Calculated properties

Crystal  Symmetry  System  Theory  Remark  Result
CoWO3F2  Cmcm, no. 63  -  PBE+U  -  largest atomic spin magnetic moment 2.780 Bohr magnetons
Ti<sub>2</sub>CrCN<sub>2</sub>  I4mm  -  DFT-HSE06  not the ground state  largest atomic spin magnetic moment 2.481 Bohr magnetons
Ba2HoSbO6  Fm-3m  -3% biaxial strain in the (001) plane  DFT-r2SCAN  not the ground state  largest atomic spin magnetic moment 3.898 Bohr magnetons; avg. in-plane stress (+ = tension) -11.08 GPa
TiAgF<sub>6</sub>  P-1  -  SCAN  -  largest atomic spin magnetic moment 0.679 Bohr magnetons